Computed values

compound & space group & case & method & remark & result \\
\hline
trirutile MgBi2O6 & - & under uniaxial strain of +3% in the [110] direction & r2SCAN & doubtful & longest O–X distance (X = first-shell neighbor) 2.163 Å \\
SiO2 & Cc, No. 9 & biaxially strained by -0.75% in the (001) plane & HSE06 & - & longest O–X distance (X = first-shell neighbor) 1.610 Å \\
massicot (PbO) & - & biaxially strained by -1% in the (100) plane & r²SCAN+rVV10 & - & longest O–X distance (X = first-shell neighbor) 2.445 Å; ε⊥ (normal to the (100) plane) 0.561 % \\
Cu2CoCrO4 & C2/m & +1.2% biaxial strain in the (001) plane & PBEsol & - & longest O–X distance (X = first-shell neighbor) 1.972 Å; ε⊥ (normal to the (001) plane) -0.708 % \\